First-principles data

* 10H-ZnS (P63mc, hexagonal): PET-OMat-S (machine-learned potential) cell volume 404.2 Å³, number of formula units Z 10
* BaPdP (P-6m2, hexagonal): hybrid DFT (HSE06) unit cell volume (Z = 1) 72.81 Å³
* Y3TiO6 (P-62m, hexagonal): SevenNet-l3i5 (machine-learned potential) cell volume (Z = 1) 174.5 Å³
* SrCaTe4 (P4/nbm): DFT (PBEsol) volume of the unit cell (12 atoms) 379.5 Å³
* Hf2NiGa (P4/mmm, tetragonal): DFT (LDA) unit cell volume 63.82 Å³, number of formula units Z 1
* NpNiSn (Pnma, orthorhombic): DFT (r2SCAN) unit-cell volume 250.4 Å³, number of atoms in the cell 12
* BaSnO2 (P21/c, monoclinic): DFT (PBEsol) cell volume 310.7 Å³, number of atoms in the cell 16
* RuPt2Cd (P4/mmm, tetragonal): optPBE-vdW volume of the conventional unit cell (Z = 1) 65.13 Å³
* Rb2MgSiSe4 (I-42m, tetragonal): MACE-MPA-0 (machine-learned potential) volume of the unit cell (16 atoms) 483.9 Å³, volume per atom 30.24 Å³
* GdIrAgH6 (F-43m, cubic): DFT (r2SCAN) volume of the conventional unit cell 348.8 Å³, number of atoms in the cell 36, volume per atom 9.690 Å³
* Al3PAs2 (Imm2): DFT (r2SCAN) cell volume V (12 atoms) 264.4 Å³
* TlGaTe2 (I4/mcm): AM05 volume of the unit cell (Z = 4) 484.3 Å³